## KCuTe (space group No. 194)
PBE results
cell volume: 178.0 Å³
number of atoms in the cell: 6

## PuHfO3 (space group No. 62)
r2SCAN results
cell volume (20 atoms): 269.4 Å³